First-principles data

rhombohedral BaSr₂(AsO₄)₂ (No. 166) | AFQMC on cohesion (with the RPA's size correction) | atomisation energy per atom calculated with AFQMC: 5.13 eV atom⁻¹ | ratio of the correlation contribution to the total cohesive energy: 41.2 %
T2-MgAl2C2 (P-3m1) | AFQMC on cohesion (with the RPA's size correction) | atomisation energy per atom calculated with AFQMC: 4.95 eV atom⁻¹ | ratio of the correlation contribution to the total cohesive energy: 34 %
zircon-type ScAsO₄ | AFQMC on cohesion (with the RPA's size correction) | atomisation energy per atom calculated with AFQMC: 5.55 eV atom⁻¹ | ratio of the correlation contribution to the total cohesive energy: 41 %